Calculated properties

According to r2SCAN+rVV10, melt-quenched amorphous Ge36As13Te51 (at.%) (remark: a learned potential made the glass) has a volumetric mass density of 5.304 g cm⁻³, a modulus of elasticity in tension of 23.629 GPa, a mean coordination number ⟨r⟩ of 2.886, an average bond length of 2.649 Å and a formation energy relative to the pure elements of 0.069 eV per atom.
According to HSE06, rhombohedral La2NiSn (space group R3m, #160) has a density of states within about 0.2 eV of the Fermi energy of 0.513 states/eV per atom and an average electron speed at the Fermi level of 3.382 10⁵ m/s.
According to r2SCAN+U, cubic F6LiMoRb2 (space group Fm-3m, #225) has a mean Rb Bader volume of 22.3 Å³, a mean Li Bader volume of 3.2 Å³, a mean Mo Bader volume of 12.2 Å³ and a mean F Bader volume of 14.2 Å³.
According to r2SCAN, Al5Si (space group Cmmm) has a ħω_p of 11.1 eV, a Fermi-surface rms of the electron group velocity of 1.39 ×10⁶ m/s, an ω_log of 22 meV, a coupling-weighted RMS phonon energy of 26 meV, a product λ⟨ω²⟩ of electron-phonon coupling strength and mean-square phonon energy of 440 meV² and a phonon energy at 50% of the integrated e-ph coupling strength λ of 22 meV.
At the r2SCAN with HSE06 band edges level, nitrogen incorporated on the oxygen sublattice (N_O) in rhombohedral Ba3O9Sc4 (space group R-3m, #166) (Wyckoff site 18h, x = 0.16, y = 0.84, z = 0.78) shows a (2+/+) thermodynamic transition level above the valence band edge of 1.26 eV and a (2+/+) thermodynamic transition level below the conduction band edge of 3.69 eV.
According to r2SCAN+rVV10 with HSE06 band edges, a MgTi2O5 (110) [Cmcm]/AlN (11-20) [P63mc] heterostructure has a VBO (MgTi2O5 − AlN) of -1.67 eV and a CBO (MgTi2O5 − AlN) of -2.86 eV.
According to r2SCAN, tetragonal Al4Cr2Zr (space group I4/mmm, #139) has an interband imaginary permittivity ε″ at 3 eV of 18 and an interband imaginary permittivity ε″ at 5 eV of 10.
According to r2SCAN+U, rhombohedral AlIn2MoO6 (space group R3, #146) (300 K) has an a-axis lattice thermal conductivity of 12 W m⁻¹ K⁻¹, a b-axis lattice thermal conductivity of 12 W m⁻¹ K⁻¹ and a phonon thermal conductivity parallel to c of 11 W m⁻¹ K⁻¹.
According to r2SCAN, cubic CuLi2Sb (space group F-43m, #216) has an αe of 0.336, a stabilisation energy of the electron polaron of 11 meV, an electron effective mass including polaronic renormalisation of 0.48 m_0, a Fröhlich α (holes) of 0.257, a binding energy of the hole polaron of 8.2 meV and a h⁺ polaron eff. mass of 0.24 m_0.
At the r2SCAN level, monoclinic OSc2Se2 (space group C2/m, #12) (300 K) shows a frequency at 50% cumulative lattice thermal conductivity for 100 nm grains of 85 1/cm and a frequency at 90% cumulative lattice thermal conductivity for 100 nm grains of 199 1/cm.
According to PBEsol, the (10-10) facet of trigonal CrNTa (space group P31m, #157) (4.4 Å thin film) has a density of states within about 0.2 eV of the Fermi energy of 0.769 states/eV per atom, a DOS spin polarization near EF of 6.35 % and a largest local spin magnetic moment μ_spin of 1.194 μB.
According to r2SCAN, GaN (gallium mononitride) has a percent a-axis strain at 1% volumetric strain of 0.34 and a % change in c per 1% change in cell volume of 0.33.